Formula & Symmetry & Functional & Result \\
\hline
CaS4Sr2Y & P2/m, #10 & DFT-r2SCAN & dNN(Y–S) 2.80 Å; dNN(Ca–S) 2.85 Å; dNN(Sr–S) 2.96 Å \\
Cr2Mn15Zr2 & Cm, #8 & DFT-r2SCAN & nearest-neighbour spacing d(Mn–Mn) 2.45 Å; dNN(Cr–Mn) 2.55 Å; nearest-neighbour spacing d(Cr–Cr) 2.58 Å; dNN(Zr–Mn) 3.00 Å \\
AlGaSr2Te5 & Cmc2_1, #36 & r2SCAN+rVV10 & dNN(Ga–Te) 2.58 Å; dNN(Al–Te) 2.62 Å; dNN(Sr–Te) 3.32 Å \\
Sb3Se8V & R-3m, #166 & r2SCAN+rVV10 & dNN(V–Se) 2.55 Å; dNN(Sb–Se) 2.72 Å \\
Bi2MoSbO8 & Cmmm & r2SCAN+U & dNN(Mo–O) 1.84 Å; dNN(Sb–O) 2.01 Å; dNN(Bi–O) 2.25 Å \\
Ga2PdPt3 & Pmc2_1, #26 & DFT-r2SCAN & dNN(Pt–Ga) 2.54 Å; dNN(Pd–Ga) 2.58 Å \\
B2 HfPt & Pm-3m & DFT-r2SCAN & dNN(Hf–Pt) 2.87 Å \\
GaLaRh2 & Pmmn, #59 & DFT-r2SCAN & dNN(Rh–Ga) 2.52 Å; dNN(La–Rh) 2.96 Å \\
PdRu6Ta5 & Immm, #71 & DFT-r2SCAN & dNN(Ta–Ru) 2.62 Å; dNN(Ru–Pd) 2.83 Å \\
CrPdPt4 & Pmmm, #47 & DFT-r2SCAN & nearest-neighbour spacing d(Pt–Pt) 2.67 Å; dNN(Cr–Pt) 2.74 Å; nearest-neighbour spacing d(Pd–Pd) 2.75 Å \\
Se3SnSr & Pnma, #62 & r2SCAN+rVV10 & dNN(Sn–Se) 2.60 Å; dNN(Sr–Se) 3.19 Å \\
B12CeH12 & P31c, #159 & DFT-r2SCAN & dNN(B–H) 1.20 Å; dNN(Ce–H) 2.56 Å \\
Rb3NaV2Br9 & C2/m & r2SCAN+U+rVV10 & dNN(V–Br) 2.52 Å; dNN(Na–Br) 2.79 Å; dNN(Rb–Br) 3.71 Å \\
HfN6Sc5 & C2/m, #12 & DFT-r2SCAN & dNN(Hf–N) 2.22 Å; dNN(Sc–N) 2.25 Å \\
CScSnZr & P6_3mc, #186 & DFT-r2SCAN & dNN(Zr–C) 2.30 Å; dNN(Sc–C) 2.31 Å; dNN(Zr–Sn) 3.11 Å \\
PrP3O9 (praseodymium metaphosphate) & C222_1, #20 & DFT-r2SCAN & dNN(P–O) 1.48 Å; dNN(Pr–O) 2.41 Å \\
As2BiFeO8 & I-4m2, #119 & r2SCAN+U & dNN(As–O) 1.69 Å; dNN(Fe–O) 2.22 Å; dNN(Bi–O) 2.32 Å \\
CrLa2LiO6 & P-1, #2 & r2SCAN+U & dNN(Cr–O) 1.66 Å; dNN(Li–O) 1.97 Å; dNN(La–O) 2.34 Å \\
Mo4Nb3Ti2 & P-3m1, #164 & DFT-r2SCAN & dNN(Nb–Mo) 2.64 Å; dNN(Ti–Mo) 2.68 Å; nearest-neighbour spacing d(Mo–Mo) 2.69 Å \\
PSc6Te5 & C2/m, #12 & DFT-r2SCAN & dNN(Sc–P) 2.53 Å; dNN(Sc–Te) 2.92 Å \\
LaYCo17 & R3m & DFT-r2SCAN & nearest-neighbour spacing d(Co–Co) 2.29 Å; dNN(Y–Co) 2.99 Å; dNN(La–Co) 3.00 Å \\
CSc4Sn2 & I4/mmm, #139 & DFT-r2SCAN & dNN(Sc–C) 2.23 Å; dNN(Sc–Sn) 3.02 Å \\
Cl3FNp & C2/m, #12 & r2SCAN+rVV10 & dNN(Np–F) 2.00 Å; dNN(Np–Cl) 2.68 Å \\
AgSi4Sr2Zn3 & P-4m2, #115 & DFT-r2SCAN & dNN(Zn–Si) 2.45 Å; dNN(Ag–Si) 2.58 Å; dNN(Sr–Si) 3.26 Å \\